## trigonal SrCaPt2Zn2 in P-3m1
DFT-r2SCAN results
average net Bader charge per Sr atom: 1.42 e
average net Bader charge per Ca atom: 1.41 e
average net Bader charge per Pt atom: -1.49 e
average net Bader charge per Zn atom: 0.07 e

## orthorhombic VCoRhPt in Pmmm
DFT-r2SCAN results
G-modulus: 126 GPa
Young's modulus of elasticity: 315 GPa
Poisson ratio: 0.25
volumetric mass density: 12.7 g/cm3
bulk modulus −V(∂P/∂V): 208 GPa
universal anisotropic index: 0.72